* vanadium nickel germanide (V2Ni8Ge) (C2/m): DFT (r2SCAN) heat of formation -0.17 eV/atom
* VO(AsO4) (Pna2_1): DFT (r2SCAN) heat of formation -1.80 eV/atom
* C8H16 (P21/c): r2SCAN+rVV10 heat of formation -0.18 eV/atom
* palladium silicide (Pd3Si4) (R-3m): OFR2 (remark: doubtful: it includes the strain energy of another functional's geometry) heat of formation -0.31 eV/atom
* MgZnZr2Rh2 (Imma): vdW-DF3-opt1 heat of formation -0.53 eV/atom
* MgHg4Zn3Te8 (P3m1): hybrid DFT (HSE06) heat of formation -0.48 eV/atom
* Si3GeSn2 (P3m1): hybrid DFT (HSE06) (remark: doubtful: it includes the strain energy of another functional's geometry) heat of formation 0.17 eV/atom
* silver copper iodide (AgCu2I4) (P-42m): DFT (PBEsol) heat of formation -0.34 eV/atom
* Au2PdAl intermetallic (Cmcm): DFT (r2SCAN) heat of formation -0.40 eV/atom
* cubic perovskite BaFeO3: r2SCAN+U heat of formation -2.16 eV/atom
* La2Au4Zn5 (Fmmm): DFT (r2SCAN) heat of formation -0.57 eV/atom
* Sc4In5 (I4/mmm): DFT (r2SCAN) heat of formation -0.41 eV/atom